Simulation summary

r²SCANh predicts that alpha-aluminum hydride has a unit cell volume (hexagonal axes, Z = 6) of 199.7 Å³.
r²SCAN+rVV10 predicts that NiSbSe [P213] has a cell volume (12 atoms) of 223.9 Å³.
PET-OMAD-S (machine-learned potential) gives ZnGeP2 [R3m] a unit-cell volume (hexagonal axes, Z = 3) of 238.1 Å³.
DFT (PBEsol) gives HfWO4 [Cmmm, #65] a cell volume of 141.9 Å³ and a number of formula units Z of 2.
DFT-LDA gives Fe3CuN [Pm-3m, #221] a volume of the unit cell of 48.01 Å³, a number of atoms in the cell of 5 and a volume per atom of 9.603 Å³.
r2SCAN meta-GGA gives Y2Ni4PdGa3 [P-4m2, #115] a unit-cell volume (10 atoms) of 159.3 Å³.
PET-OMAD-S (machine-learned potential) predicts that Ba8Te2SeSI4 [Immm, #71] has a unit cell volume (Z = 2) of 1219 Å³.
r2SCAN meta-GGA predicts that Ca4RuSi [P4/nmm, #129] has a unit-cell volume of 763.4 Å³ and a number of formula units Z of 4.
r2SCAN meta-GGA predicts that cubic strontium nickel tungstate has a conventional cell volume (40 atoms) of 491.9 Å³ and a volume per atom of 12.30 Å³.
PET-OMAD-S (machine-learned potential) gives SrAl2TiO6 [P4/mmm, #123] a volume of the unit cell of 98.02 Å³, a number of formula units Z of 1 and a volume per atom of 9.802 Å³.
PET-OMAD-S (machine-learned potential) gives Pt8Ag3PdGe4 [Cm] a cell volume V (32 atoms) of 492.9 Å³.
PET-MAD-S 1.6 (machine-learned potential) predicts that AlInGa2Sb2As2 [Pm, #6] has a conventional cell volume of 217.8 Å³ and a number of atoms in the cell of 8.